Calculated properties

compound & symmetry & method & computed band gap [eV] \\
\hline
C22H13IO2 & P-1 & r²SCAN+rVV10 & 2.80 \\